compound & functional & remark & result \\
\hline
tetragonal Sn (110)/monoclinic TiO (20-1) junction & r²SCAN+rVV10 & - & work of separation 1.81 J/m²; shortest distance across 2.83 Å; contact potential 1.76 eV \\
F-43m LiAlSi(110) on Pa-3 MgTe2(110) & r²SCAN+rVV10 & - & work of separation 1.02 J/m²; shortest distance across 2.62 Å; interface dipole -0.169 eV \\
cubic LiCl (100)/cubic SrTiO3 (100) junction & r²SCAN+rVV10 & - & work of separation 0.530 J/m²; shortest distance across 1.94 Å; interface dipole -0.0475 eV \\
monoclinic Al2Ge2O7 (11-1)/tetragonal Cu2ZnGeS4 (103) junction & r²SCAN+rVV10 & - & work of separation 0.62 J/m²; shortest distance across 2.05 Å; interface dipole 0.42 eV \\
trigonal AlPO4 (0001)/rock-salt PbPo (111) junction & r²SCAN+rVV10 & - & work of separation 1.00 J/m²; shortest distance across 2.38 Å; interface dipole 1.94 eV \\
tetragonal Y2BiO2 (103)/hexagonal BN (0001) junction & r²SCAN+rVV10 & this method failed a lab check: work of separation & work of separation 0.35 J/m² \\
Al(111) on S-ended Ti2SC(0001) (211 MAX structure) & r²SCAN+rVV10 & - & work of separation 1.62 J/m²; work of adhesion (at most twice the metal's surface energy) 1.62 J/m²; contact angle 55.1 degrees; spacing 2.16 Å \\
P-6m2 NbN(10-11) on P63/mmc NiSb(10-10) & r²SCAN+rVV10 & - & work of separation 2.45 J/m²; shortest distance across 2.40 Å; contact potential -1.07 eV \\
triclinic HfZrO4 (101) [baddeleyite (-101)]/monoclinic MgV2O6 (001) junction & r²SCAN+rVV10 & - & work of separation 1.43 J/m²; shortest distance across 1.86 Å; interface dipole -0.19 eV \\
monoclinic TiS3 (001)/cubic SrF2 (111) junction & r²SCAN+rVV10 & - & work of separation 0.30 J/m²; shortest distance across 3.13 Å; interface dipole -0.01 eV \\
NiAs-type RhTe (10-11)/tetragonal MgF2 (110) junction & r²SCAN+rVV10 & this method failed a lab check: work of separation & work of separation 0.538 J/m² \\
cubic Mg2Ge (111)/rhombohedral Bi2Te3 (0001) junction & r²SCAN+rVV10 & - & work of separation 0.573 J/m²; shortest distance across 2.92 Å \\
Au (001) in contact with Al-terminated AlB2 (10−14) & r²SCAN+rVV10 & this method failed its lab check & work of separation 2.87 J/m²; work of adhesion (at most twice the metal's surface energy) 2.79 J/m²; contact angle 0 degrees \\
Fm-3m Co2MnSi(111) on Pnma NiGe(101) & r²SCAN+rVV10 & - & work of separation 4.21 J/m²; shortest distance across 2.22 Å \\
L12 PaIr3 (110)/orthorhombic LaFeO3 (100) junction & r²SCAN+rVV10 & this method failed a lab check: work of separation & work of separation 2.81 J/m² \\
cubic VN (100)/fcc Cu (100) junction & r²SCAN+rVV10 & - & work of separation 1.73 J/m²; shortest distance across 2.06 Å; contact potential -0.791 eV \\
monoclinic Ba3As14 (011)/hexagonal CdS (10-10) junction & r²SCAN+rVV10 & - & work of separation 0.35 J/m²; shortest distance across 2.58 Å; interface dipole -0.33 eV \\
K (110) in contact with LaAlO3 (11−20) & r²SCAN+rVV10 & this method failed a lab check: a work of adhesion's change between two substrates & work of separation 0.500 J/m²; work of adhesion (at most twice the metal's surface energy) 0.265 J/m²; contact angle 0 degrees \\
cubic MgSe (100)/orthorhombic Ca2Ge (001) junction & r²SCAN+rVV10 & - & work of separation 0.78 J/m²; shortest distance across 2.63 Å; interface dipole 0.65 eV \\
orthorhombic Ta3S2 (010)/zinc-blende BN (110) junction & r²SCAN+rVV10 & this method failed a lab check: work of separation & work of separation 0.29 J/m² \\
monoclinic LaTaO4 (100)/cubic Cu3TaS4 (110) junction & r²SCAN+rVV10 & - & work of separation 0.87 J/m²; shortest distance across 1.96 Å; interface dipole -1.02 eV \\
monoclinic MoO2 (010)/CuAu-I-type MnPt (101) junction, lattice match 2 & r²SCAN+rVV10 & - & work of separation 2.28 J/m²; shortest distance across 1.85 Å; contact potential -0.269 eV \\
cubic K2SiF6 (111)/orthorhombic Ag2SO4 (001) junction & r²SCAN+rVV10 & - & work of separation 0.42 J/m²; shortest distance across 2.68 Å; interface dipole -1.04 eV \\
NaCl-type InTe (100)/tetragonal AlInP2 (001) [zincblende (100)] junction, lattice match 2 & r²SCAN+rVV10 & this method failed a lab check: work of separation & work of separation 1.07 J/m² \\